| formula | space group | system | functional | remark | result | expt. |
|---|---|---|---|---|---|---|
| orthorhombic Ti₃BO | Cmcm, no. 63 | - | r2SCAN | - | Ti 3d projected DOS at the Fermi level (states/eV per Ti atom) 0.90; B 2p projected DOS at the Fermi level (states/eV per B atom) 0.15; O 2p projected DOS at the Fermi level (states/eV per O atom) 0.047 | - |
| HgV2(P2O7)2 | P-1 | - | r²SCAN+U | - | minimum P–O interatomic distance 1.49 Å; minimum V–O interatomic distance 1.94 Å; minimum Hg–O interatomic distance 2.09 Å | - |
| cubic Li₃NbO₄ | I-43m, no. 217 | Liᵢ | DD-RSH-CAM | further charges may be stable | no-phonon line energy for hole trapping by the defect in charge state 0 5.83 eV; reorganization energy for hole capture by the q = 0 defect 1.24 eV; mean phonon energy of the q → q + 1 hole-capture transition with q = 0 82 meV; lower-bound estimate of the Huang–Rhys parameter S for hole trapping in charge state 0 15.2; classical activation barrier to radiationless hole capture at a centre of charge 0 4.24 eV; emission peak energy for radiative hole capture in charge state 0 4.59 eV | - |
| orthorhombic ordered BaSe₀.₇₅Te₀.₂₅ | Pmmm, no. 47 | - | r²SCAN50 | - | theoretical energy band gap 4.84 eV | - |
| orthorhombic BaPbSi₂O₆ | Cmcm, no. 63 | n-type carriers | HSE06 with spin–orbit coupling | - | largest ratio of power factor to scattering time at 300 K 11 ×10¹⁰ W/(m K² s); largest ratio of power factor to scattering time at 600 K 19 ×10¹⁰ W/(m K² s); largest ratio of power factor to scattering time at 900 K 24 ×10¹⁰ W/(m K² s) | - |
| trigonal Sc₂HfIr₂ | P-3m1, no. 164 | +1.5% uniaxial deformation along [11-20] | HSE06 | - | volume per atom 19.8 Å³/atom | - |
| VCoNi14 | Amm2 | - | r2SCAN | - | V 3d projected DOS at the Fermi level (states/eV per V atom) 0.89; Co 3d projected DOS at the Fermi level (states/eV per Co atom) 0.93; Ni 3d projected DOS at the Fermi level (states/eV per Ni atom) 1.06 | - |
| Sb2SSe2 | R3m | - | rVV10 | doubtful: the gap is so narrow that the bands may be inverted | average electron effective mass 0.34 mₑ | - |
| cubic SrGeF₆ | Fm-3m, no. 225 | - | r²SCAN shifted to the HSE06 gap | - | direct optical absorption onset E_onset at 10 μm⁻¹ 9.76 eV; direct absorption coefficient at 589 nm 0.00 per μm; limiting efficiency of a 0.5-micrometre-thick solar cell based on the direct absorption spectrum 0.0 % | - |
| Ti6CuZn | P4/mmm | - | r2SCAN | - | density of electronic states at εF 1.20 per eV per atom | - |
| triclinic FrRh(SO₄)₂ | P-1, no. 2 | - | r2SCAN | - | formation energy relative to the convex hull 0.0 meV per atom; density 4.72 g/cm3; energy of formation including the spin-orbit interaction -1.480 eV/atom | - |
| tetragonal Ba₂CuRuO₆ | I4/mmm, no. 139 | - | r²SCAN+U | - | mean net atomic charge of Ba from Bader analysis 1.61 e; mean net atomic charge of Cu from Bader analysis 1.29 e; mean net atomic charge of Ru from Bader analysis 2.19 e; mean net atomic charge of O from Bader analysis -1.12 e | - |
| orthorhombic Sc₅MgZn₆ | Immm, no. 71 | - | r2SCAN | - | plasma frequency 3.5 eV; rms Fermi velocity 0.38 ×10⁶ m/s; electron–phonon coupling-weighted log-average phonon energy ħω_log 15 meV; λ-weighted rms phonon frequency √⟨ω²⟩ 19 meV; Eliashberg function moment 2∫ω α²F(ω) dω 110 meV²; phonon energy at which the cumulative electron-phonon coupling λ(ω) reaches half its total 14 meV | - |
| Mg14CoMnO16 | P4/mmm | at 600 K | r²SCAN+U | - | median mean free path Λ of thermal energy carriers 57 nm; thermal-conductivity-weighted median phonon group velocity 5.8 km/s; median τ of heat-carrying phonons 11 ps | - |
| monoclinic LiFe₂P₃O₁₀ | P2₁/m, no. 11 | - | HSE06 | - | highest Fe on-site moment magnitude within atom-centered spheres 3.49 μB | - |
| Ba2ScNpS6 | P21/c | - | r²SCAN+rVV10 | - | electric field gradient (EFG) Vzz at barium nuclei -3.79 ×10²¹ V/m²; Ba-site field-gradient asymmetry parameter 0.91; Ba quadrupolar coupling constant CQ (absolute value) 21.6 MHz; highest nuclear quadrupole resonance frequency of barium 12.2 MHz; electric field gradient (EFG) Vzz at scandium nuclei -0.40 ×10²¹ V/m²; Sc-site field-gradient asymmetry parameter 0.05 | - |
| Pnma PtGe(101) on I4/mcm SrS2(112) | - | - | r²SCAN+rVV10 | this method failed a lab check: work of separation | ideal work of separation (W_sep) 1.12 J m⁻² | - |
| triclinic SrAlSi₅O₂N₇ | P1, no. 1 | n-type carriers | HSE06 with spin–orbit coupling | - | largest ratio of power factor to scattering time at 300 K 2.8 ×10¹⁰ W/(m K² s); largest ratio of power factor to scattering time at 600 K 7.7 ×10¹⁰ W/(m K² s); largest ratio of power factor to scattering time at 900 K 14 ×10¹⁰ W/(m K² s) | - |
| orthorhombic HfPtGe | Pnma, no. 62 | - | r2SCAN | - | K0 190 GPa | - |
| monoclinic TaGaSeCl₄ | C2, no. 5 | -3% uniaxial deformation along [100] | r²SCAN+rVV10 | without LO-TO splitting | highest optical phonon frequency at Γ 364 cm-1 | - |
| tetragonal Sr₂Pt₃ZnSn₄ | P-4m2, no. 115 | - | r2SCAN | - | ε″ (interband, 0.5 eV) 53; ε″ (interband, 0.75 eV) 30; ε″ (interband, 1 eV) 23; ε″ (interband, 1.25 eV) 20; ε″ (interband, 1.5 eV) 18; ε″ (interband, 2 eV) 15 | - |
| Y4Al2O9 | P21/c | - | r2SCAN | - | formation energy relative to the convex hull 22 meV per atom; cohesive energy 6.98 eV/atom; density 4.55 g/cm3 | density = 4.497 g/cm³ (ceramic, 99.5% dense, spark plasma sintered at 1800 C, Archimedes) |
| tetragonal CdIn₂GeAs₄ | I-42m, no. 121 | O_As | HSE06 | - | (+1/0) defect level above the top of the valence band 0.47 eV; (+1/0) defect level below the bottom of the conduction band 0.00 eV | - |
| ScAlO3 | C2/m | - | HSE06 | - | theoretical direct band gap 6.37 eV | - |
| triclinic C₁₂H₁₂CuN₂O₈ | P-1, no. 2 | - | r²SCAN+rVV10 | - | formation energy relative to the convex hull 163 meV per atom; cohesive energy 5.03 eV/atom; density 1.96 g/cm3 | - |
| orthorhombic GeO₂ | Pbcn, no. 60 | - | HSE06 | - | formation energy per atom -1.68 eV/atom | GeO2 (amorphous): formation enthalpy = -128.4 kcal/mol (298 K) |
| LiMnVF6 | P42nm | - | r²SCAN+U shifted to the HSE06 gap | - | n∞ 1.51; electronic contribution to the dielectric constant 2.28; refractive index at a wavelength of 589 nm 1.52; Δn(λ → ∞) 0.019; Δn at 589 nm 0.019; Abbe value 63 | - |
| NaAg2F4 | I41/amd | - | HSE06 | - | highest Ag on-site moment magnitude within atom-centered spheres 0.32 μB | - |
| orthorhombic CeAuAl | Pnma, no. 62 | - | r2SCAN | metallic, and in good metals electrons carry most of the heat | ratio of bulk modulus to shear modulus 2.46; longitudinal speed of sound 3.61 km/s; transverse speed of sound 1.86 km/s; Debye-averaged speed of sound 2.08 km/s; Debye temperature (ΘD) 219 K; glass limit of κ_lat 0.51 W/m·K | - |
| Zr5NbRu4 | P4/mmm | - | r2SCAN | - | Re εr at 633 nm wavelength 1.5; imaginary permittivity ε″ at 633 nm 25 | - |
| SrPtGe3 | I4mm | electrons | r²SCAN with spin–orbit coupling | The undoped crystal's own electrons and holes change the coefficient by 10 μV/K or more up to 10²¹ per cm³ at 300 K, up to 10²¹ at 600 K and up to 10²¹ at 900 K, and the second set's often at heavier doping and lower temperature too. Those values hang on the overlap, and on giving electrons and holes the same relaxation time. HSE06 gives these bands no gap | largest ratio of power factor to scattering time at 300 K 1.0 ×10¹⁰ W/(m K² s); largest ratio of power factor to scattering time at 600 K 3.2 ×10¹⁰ W/(m K² s); largest ratio of power factor to scattering time at 900 K 5.9 ×10¹⁰ W/(m K² s) | - |
| a-Sn₀.₇W₀.₁₉Zn₀.₁₁O₂.₀₈ | - | - | r²SCAN with HSE06's shift | a learned potential made the glass | theoretical Eg (Tauc) 3.261 eV; refractive index (633 nm) 2.085 | - |